Q: What does a learned potential, quasi-harmonic to first order, at constant pressure, on a structure that the potential relaxed and DFT didn't give for cubic La₈CN₆ (space group Fm3̄m)?
A: The heat capacity at constant pressure at 300 K by a learned potential is 348 J/(mol K).

Task: estimate the a learned potential, quasi-harmonic to first order, at constant pressure, without any electrons' part, on a structure that the potential relaxed and DFT didn't result for HfTaW2 (space group R3m).
Answer: heat capacity at constant pressure at 300 K by a learned potential 96.4 J/(mol K)

Q: What does a learned potential, quasi-harmonic to first order, at constant pressure, on a structure that the potential relaxed and DFT didn't give for cubic Sr₆Mg₂₃Pb (space group Fm3̄m)?
A: The heat capacity at constant pressure at 300 K by a learned potential is 735 J/(mol K).

Task: estimate the a learned potential, quasi-harmonic to first order, at constant pressure, on a structure that the potential relaxed and DFT didn't result for hexagonal Ba₂SrCr₂MoO₉ (space group P6₃/mmc).
Answer: heat capacity at constant pressure at 300 K by a learned potential 298 J/(mol K)

Task: estimate the a learned potential, quasi-harmonic to first order, at constant pressure, on a structure that the potential relaxed and DFT didn't result for cubic NiCd (space group Fd3̄m).
Answer: heat capacity at constant pressure at 300 K by a learned potential 49.0 J/(mol K)

Q: What does a learned potential, quasi-harmonic to first order, at constant pressure, without any electrons' part, on a structure that the potential relaxed and DFT didn't give for cubic Ba₄Mo₆O₁₉ (space group I23)?
A: The heat capacity at constant pressure at 300 K by a learned potential is 560 J/(mol K).

Task: estimate the a learned potential, quasi-harmonic to first order, at constant pressure, on a structure that the potential relaxed and DFT didn't result for cubic Rb₆MgF₈ (space group Fm3̄m).
Answer: heat capacity at constant pressure at 300 K by a learned potential 358 J/(mol K)

Task: estimate the a learned potential, quasi-harmonic to first order, at constant pressure, without any electrons' part, on a structure that the potential relaxed and DFT didn't result for NaGaSi₂O₆ clinopyroxene.
Answer: heat capacity at constant pressure at 300 K by a learned potential 165 J/(mol K)

Task: estimate the a learned potential, quasi-harmonic to first order, at constant pressure, without any electrons' part, on a structure that the potential relaxed and DFT didn't result for Mo2SbS2 (space group P21/m).
Answer: heat capacity at constant pressure at 300 K by a learned potential 110.0 J/(mol K)

Task: estimate the a learned potential, quasi-harmonic to first order, at constant pressure, without any electrons' part, on a structure that the potential relaxed and DFT didn't result for rhombohedral Cu₄Hg₂Zn (space group R3̄).
Answer: heat capacity at constant pressure at 300 K by a learned potential 177.8 J/(mol K)

Q: What does a learned potential, quasi-harmonic to first order, at constant pressure, without any electrons' part, on a structure that the potential relaxed and DFT didn't give for monoclinic Sc₂ZrS₅ (space group C2/m)?
A: The heat capacity at constant pressure at 300 K by a learned potential is 180.0 J/(mol K).

Q: What does a learned potential, quasi-harmonic to first order, at constant pressure, without any electrons' part, on a structure that the potential relaxed and DFT didn't give for Ba3In2O6 (space group I4/mmm)?
A: The heat capacity at constant pressure at 300 K by a learned potential is 242 J/(mol K).

Q: What does a learned potential, quasi-harmonic to first order, at constant pressure, without any electrons' part, on a structure that the potential relaxed and DFT didn't give for cubic Hf₄BN₃ (space group Pm3̄m)?
A: The heat capacity at constant pressure at 300 K by a learned potential is 156.8 J/(mol K).

Task: estimate the a learned potential, quasi-harmonic to first order, at constant pressure, on a structure that the potential relaxed and DFT didn't result for cubic ordered Hf₀.₇₅Zr₀.₂₅N (space group Pm3̄m).
Answer: heat capacity at constant pressure at 300 K by a learned potential 39.6 J/(mol K)

Q: What does a learned potential, quasi-harmonic to first order, at constant pressure, without any electrons' part, on a structure that the potential relaxed and DFT didn't give for monoclinic Sc₂SnS₅ (space group C2/m)?
A: The heat capacity at constant pressure at 300 K by a learned potential is 180.0 J/(mol K).

Task: estimate the a learned potential, quasi-harmonic to first order, at constant pressure, without any electrons' part, on a structure that the potential relaxed and DFT didn't result for ZnAlPS (space group R3m).
Answer: heat capacity at constant pressure at 300 K by a learned potential 85.6 J/(mol K)